Calculated properties

YNbNi10 (Pmmm) by DFT-r2SCAN => magnetization 0.25 T, spin polarization at E_F -47 %
La3RhGa3Si2 (P-62m) by DFT-r2SCAN (remark: metallic, and in good metals electrons carry most of the heat) => B/G ratio 1.90, longitudinal sound velocity 4.47 km/s, speed of sound (transverse waves) 2.49 km/s, mean sound velocity v_m 2.77 km/s, Debye temperature 295 K, κ_L,min 0.67 W/(m·K)
K2NaH2IO6·4H2O (P-1) by r²SCAN+rVV10 shifted to the HSE06 gap => long-wavelength index of refraction 1.59, optical dielectric constant 2.53, real part of the complex refractive index at 589 nm 1.61, double refraction at long wavelengths 0.030, birefringence at 589 nm 0.031, Abbe number 55
WPt5 (P4/mmm) by DFT-PBEsol => D(E) averaged from about 0.4 eV below to about 0.4 eV above E_F 1.108 states/eV per atom, highest Γ-point phonon frequency of the simulation cell 193.3 cm⁻¹
(110)-oriented Co2MnSi surface (Imm2) by DFT-r2SCAN => surface formation energy 2.17 J/m^2
Tl3Np3TiS8 (R-3m) by r²SCAN+rVV10 => Np spin moment magnitude (with SOC) 3.35 Bohr magnetons, Ti spin moment magnitude (with SOC) 0.43 Bohr magnetons, net spin magnetisation including spin-orbit coupling 11.60 μB per formula unit
PdSe2O5 (C2/c), interstitial O by r²SCAN+rVV10 with HSE06 band edges => number of unpaired electrons in the -1 charge state 1, number of unpaired electrons in the -2 charge state 0.00
PrSBr (P21/c) by r²SCAN+rVV10 => electron effective mass m_e* at 3° from c 0.46 mₑ, electron m* (∥ b) 2.0 mₑ, m_e* at 3° from the (100) plane normal 3.8 mₑ